| Compound | Symmetry | Functional | K/μ | Longitudinal sound velocity [km s⁻¹] | Sound velocity vT (shear mode) [km s⁻¹] | Average sound velocity [km s⁻¹] | ΘD [K] | Minimum lattice thermal conductivity [W m⁻¹ K⁻¹] |
|---|---|---|---|---|---|---|---|---|
| HfSnSe4 | P2/m | r2SCAN+rVV10 | 1.76 | 2.98 | 1.69 | 1.88 | 189 | 0.40 |